Simulation summary

AlSI in P21/c was studied in r2SCAN, where its ρ equals 3.27 g cm⁻³, its E_compound − E_competing phases equals 35 meV/atom and its cohesive energy per atom equals 3.63 eV atom⁻¹.
RbNaZn3O4 in Cm was studied in r2SCAN, where its V_zz(Rb) equals -3.29 ×10²¹ V/m², its η of the EFG at Rb equals 0.29, its absolute value of eQV_zz/h at the rubidium nucleus equals 10.6 MHz, its highest nuclear quadrupole resonance frequency of rubidium equals 5.38 MHz, its V_zz(Na) equals 2.18 ×10²¹ V/m² and its η of the EFG at Na equals 0.56.
BaSrSiO4 in P2_12_12_1 was studied in r2SCAN, where its n-type DOS effective mass equals 0.54 mₑ, its N_c at 300 K equals 9.9e+18 cm^-3, its energy separation between the two lowest conduction bands equals 0.07 eV, its hole effective mass m_h* equals 4.6 mₑ, its hole DOS effective mass equals 5.6 mₑ and its N_V (300 K) equals 3.3e+20 cm^-3.
BaMgPd2 in Pmmn was studied in r2SCAN, where its N(E_F) equals 0.39 per eV per atom.
Sr3Mg2Sn4 in C2/m was studied in r2SCAN, where its volume-normalized absorption cross section of a small nanosphere in water (400–700 nm) equals 11 μm²/μm³ and its volume-normalized absorption cross section of a small nanosphere in water (700–1350 nm) equals 3.1 μm²/μm³.
Zr3Al3C in Fd-3m was studied in r2SCAN, where its C11 equals 243 GPa, its C12 equals 80.2 GPa and its C44 equals 85.9 GPa.
Within r2SCAN, MnCo3Ga2(110) in Cmmm (terminated by Co over Ga, Co and Ga) is found to have a work function φ of 4.12 eV.
Within r2SCAN+rVV10, Li2PdBr4 in Cmce is found to have an atomic volume of 22.9 Å3/atom.
Zn2GaTaN4 in Pmn2_1 was studied in r2SCAN, where its static dielectric constant equals 11.3.
Within r2SCAN+rVV10, Cs4CaSn3Se9 in R3 is found to have a V_zz(Ca) of -0.39 ×10²¹ V/m², a η of the EFG at Ca of 0.00, an absolute value of eQV_zz/h at the calcium nucleus of 0.387 MHz, a highest nuclear quadrupole resonance frequency of calcium of 0.083 MHz, a V_zz(Sn) of 9.86 ×10²¹ V/m² and a η of the EFG at Sn of 0.90.
Within HSE06 with spin–orbit coupling, electron transport in Y(SeO3)F in P2_1/m is found to have a S (900 K, doping 1e+18 cm⁻³) of -732 uV/K, a S (900 K, doping 1e+19 cm⁻³) of -534 uV/K, a S (900 K, doping 1e+20 cm⁻³) of -338 uV/K and a S (900 K, doping 1e+21 cm⁻³) of -156 uV/K.
Mg2Cd2Zn2Te5Se in C2 was studied in r2SCAN, where its CBM effective mass equals 0.14 mₑ.
Within HSE06, CuAu3Zn in C2/c is found to have a computed band-gap energy of 0.00 eV.
Within r2SCAN, ZnGa5O8 in F-43m is found to have a ρ of 6.06 g cm⁻³, an E_compound − E_competing phases of 103 meV/atom, a cohesive energy per atom of 4.64 eV atom⁻¹ and a total density of states (TDOS) at E_F of 0.08 per eV per atom.
Ti2WZn in Fm-3m was studied in r2SCAN, where its mean Bader basin volume V_Bader of Ti equals 10.6 Å^3, its mean Bader basin volume V_Bader of W equals 24.8 Å^3 and its mean Bader basin volume V_Bader of Zn equals 16.3 Å^3.
Within r2SCAN with HSE06 band edges, Ru2P on 6H-SiC(0001) (remark: this method failed its lab check) is found to have an n-type barrier height of 1.24 eV and a p-type barrier height of 1.66 eV.
Within r2SCAN, Ru6Ta3Mo3Ni4 in Fmm2 is found to have a density of states within about 0.4 eV of the Fermi energy of 0.879 states/eV per atom and a ΔE_mix vs. P4mm Ru3Mo3Ni2 and P4mm Ru3Ta3Ni2 of -27.62 meV/atom.
HgCd2 in P6_3/mmc (start: r²SCAN) was studied in G₀W₀@r2SCAN, where its G0W0 electron lifetime at 2 eV equals 14.4 fs, its hot-electron inelastic mean free path at 2 eV calculated with G0W0 equals 22.1 nm, its hot-hole lifetime at 2 eV (G0W0) equals 11.6 fs, its G0W0 hole inelastic mean free path at 2 eV equals 17.3 nm and its hot-electron inelastic mean free path at 5 eV calculated with G0W0 equals 3.8 nm.
Within HSE06 with spin–orbit coupling, electrons in Mg(ClO3)2·2H2O in P21/c is found to have a S (900 K, doping 1e+18 cm⁻³) of -816 uV/K, a S (900 K, doping 1e+19 cm⁻³) of -618 uV/K, a S (900 K, doping 1e+20 cm⁻³) of -420 uV/K and a S (900 K, doping 1e+21 cm⁻³) of -228 uV/K.
Y2Ir4AlSn3 in P-4m2 was studied in r2SCAN, where its real part ε_1 of the complex permittivity for 633 nm light equals 0.51 and its dielectric loss factor ε″ at 633 nm wavelength equals 16.
Within r2SCAN, CaPt4Si2 in P42/mnm is found to have a ρ of 12.69 g cm⁻³, an E_compound − E_competing phases of 50 meV/atom, a cohesive energy per atom of 5.80 eV atom⁻¹ and a total density of states (TDOS) at E_F of 0.43 per eV per atom.
K2TbNpO6 in Fm-3m was studied in r2SCAN (remark: 4f levels left out), where its computed band-gap energy equals 1.42 eV.
YTaFe4 in F-43m was studied in r2SCAN, where its L* equals 81, its CIELAB a* equals 2, its b* equals 2 and its C* equals 3.
Mg30NiAlO32 in P4/mmm was studied in r2SCAN+U, where its V_zz(Ni) equals -20.1 ×10²¹ V/m², its η of the EFG at Ni equals 0.00, its absolute value of eQV_zz/h at the nickel nucleus equals 78.8 MHz, its highest nuclear quadrupole resonance frequency of nickel equals 39.4 MHz, its V_zz(Al) equals -4.12 ×10²¹ V/m² and its η of the EFG at Al equals 0.00.
NaB15 in I2_12_12_1 was studied in r2SCAN, where its effective electron mass in the a direction equals 0.29 mₑ, its m_e* along c equals 1.3 mₑ and its effective mass of electrons along the crystallographic b axis equals 1.7 mₑ.
Within r2SCAN+U, brannerite-type CuV2O6 in C2/m is found to have a ⟨q_Bader⟩(Cu) of 1.36 e, a ⟨q_Bader⟩(V) of 2.34 e and a ⟨q_Bader⟩(O) of -1.01 e.
Within r2SCAN, HfTiAuN in Cmcm is found to have an absolute value of eQV_zz/h at the titanium nucleus of 5.44 MHz, a highest nuclear quadrupole resonance frequency of titanium of 1.17 MHz, a V_zz(N) of -0.82 ×10²¹ V/m², a η of the EFG at N of 0.89, an absolute value of eQV_zz/h at the nitrogen nucleus of 0.407 MHz and a highest nuclear quadrupole resonance frequency of nitrogen of 0.395 MHz.
Zn4SeTe3 in Pmm2 was studied in HSE06, where its computed band-gap energy equals 1.93 eV.
Within r2SCAN, Er3CSe2 in Immm is found to have a formation energy of -1.61 eV atom⁻¹.
Within r2SCAN, ZrZnGe in Pnma is found to have a L* of 77, a CIELAB a* of 1, a b* of 3 and a C* of 3.
Ni5Al2Si in Pbam was studied in r2SCAN, where its orbital-resolved DOS at E_F for Ni 3d (eV⁻¹ per Ni atom) equals 0.68, its orbital-resolved DOS at E_F for Al 3p (eV⁻¹ per Al atom) equals 0.37 and its orbital-resolved DOS at E_F for Si 3p (eV⁻¹ per Si atom) equals 0.23.
SnGeS4 in I-4 was studied in r2SCAN, where its wavenumber of the lowest-lying optical phonon at the Brillouin zone centre (negative if imaginary) equals 86.79 cm-1.